First-principles data

Compound & Symmetry & Method & Remark & Result \\
\hline
HfO$_{8}$Zr$_{3}$ & No. 121 & DFT (PBE) & - & cell volume V 273.9 Å³; number of formula units Z 2; volume per atom 11.41 Å³ \\
Lu$_{2}$S$_{3}$ & No. 148 & r2SCAN+D3(BJ)-ATM+SOC & - & volume of the unit cell (hexagonal axes, 30 atoms) 724.5 Å³ \\
tetragonal Cu$_{2}$S & - & DFT (r2SCAN) & - & cell volume V (Z = 4) 174.7 Å³; volume per atom 14.55 Å³ \\
Ga$_{3}$InS$_{4}$ & No. 160 & HSE06+D3 & - & unit-cell volume (hexagonal axes) 559.1 Å³; number of formula units Z 3 \\
Sr$_{2}$Ga$_{2}$F$_{10}$·H$_{2}$O & No. 64 & DFT (r2SCAN) & - & conventional cell volume (136 atoms) 1631 Å³; volume per atom 11.99 Å³ \\
AsPd$_{3}$ & No. 82 & DFT-LDA & - & cell volume V 468.2 Å³; number of atoms in the cell 32 \\
Ba$_{2}$FeNbO$_{6}$ & No. 123 & AM05 & not the ground state & unit cell volume 132.1 Å³; number of formula units Z 1; volume per atom 13.21 Å³ \\
Al$_{6}$AsP$_{5}$ & No. 115 & DFT (PBE) & - & conventional cell volume (Z = 1) 256.2 Å³; volume per atom 21.35 Å³ \\
C$_{2}$CuFeO$_{6}$ & No. 2 & r2SCANh & - & volume of the unit cell 94.90 Å³; number of formula units Z 1 \\
Ni12CdAl3 & P4/mmm & DFT (PBE) & - & unit cell volume 188.1 Å³; number of atoms in the cell 16 \\
LaAl2 & Cmmm & PBE+D3(BJ) & - & unit cell volume 274.8 Å³; number of atoms in the cell 12 \\
InPtZr & No. 189 & hybrid DFT (HSE06) & - & cell volume V (Z = 3) 174.9 Å³ \\